Computed values

r2SCAN+U+rVV10 predicts that RbSrMnBr5 [C2/c, No. 15] has a me* of 0.39 m_e.
r2SCAN+rVV10 gives C12H9BrN2 [P-1, No. 2] a me* of 5.10 m_e.